* Y4SiS3 in I4/mmm, no. 139: r²SCAN+rVV10 cell volume V (16 atoms) 351.5 Å³
* Sc6As5S in C2/m, no. 12: r2SCAN cell volume V 481.4 Å³, number of formula units Z 2
* LiInSnP2S in Pca21: r2SCAN cell volume V (Z = 4) 581.5 Å³, volume per atom 24.23 Å³
* ZrTi3Si3Ge in Pm, no. 6: r2SCAN cell volume V 126.6 Å³, number of atoms in the cell 8, volume per atom 15.83 Å³
* fcc Sn: r2SCAN cell volume V (4 atoms) 109.7 Å³, volume per atom 27.42 Å³
* In2GaBP4 in Pmm2, no. 25: PET-OMAD-S (machine-learned potential) cell volume V 160.2 Å³, number of atoms in the cell 8
* Be3TlNiF9 in P-6c2, no. 188: PBE+U cell volume V 384.7 Å³, number of formula units Z 2
* La3NbN4 in Pmn21, no. 31: r2SCAN cell volume V 309.1 Å³, number of formula units Z 2, volume per atom 19.32 Å³
* SrInUBr6 in P-31c, no. 163: r²SCAN+U cell volume V (Z = 2) 719.6 Å³, volume per atom 39.98 Å³
* SnPb3Si4C5Ge3 in Pm, no. 6: MACE-MPA-0 (machine-learned potential) cell volume V 288.2 Å³, number of formula units Z 1
* TiMo5 in Cmmm: r2SCAN cell volume V 187.1 Å³, number of formula units Z 2, volume per atom 15.59 Å³
* SnSiO4 in F-43m: r2SCAN cell volume V (24 atoms) 534.4 Å³, volume per atom 22.27 Å³
* YGa3 in Pm-3m, no. 221: HSE06 cell volume V (Z = 1) 77.84 Å³
* half-Heusler HfPdSn in F-43m, no. 216: LAK cell volume V 263.4 Å³, number of formula units Z 4
* Pb4BeS4Te in I4/m, no. 87: MACE-MPA-0 (machine-learned potential) cell volume V 521.6 Å³, number of formula units Z 2, volume per atom 26.08 Å³
* L12 Ni3Fe: PBE cell volume V (4 atoms) 44.48 Å³, volume per atom 11.12 Å³
* CsBiCl6 in R-3, no. 148: r²SCAN+rVV10 cell volume V (hexagonal axes, Z = 3) 712.1 Å³, volume per atom 29.67 Å³
* rock-salt SnTe: PBE cell volume V (8 atoms) 267.6 Å³
* SnGeSeTe in R3m, no. 160: MACE-MPA-0 (machine-learned potential) cell volume V (hexagonal axes) 343.5 Å³, number of formula units Z 3
* Ca3MgZn2N2As2 in Pm, no. 6: HSE06 cell volume V 185.9 Å³, number of formula units Z 1
* diopside (CaMgSi2O6) in C2/c: HSE06 cell volume V (Z = 4) 442.8 Å³, volume per atom 11.07 Å³
* NbP in I41md, no. 109: PET-OMat-S (machine-learned potential) cell volume V (8 atoms) 129.2 Å³, volume per atom 16.15 Å³
* NaBiZr2O6 in Imm2, no. 44: MACE-MPA-0 (machine-learned potential) cell volume V 278.6 Å³, number of atoms in the cell 20
* C40 TaGe2: LDA cell volume V 139.8 Å³, number of formula units Z 3